Q: What does DFT (r2SCAN) give for L21 Co2CrSi?
A: The incompressibility is 245 GPa.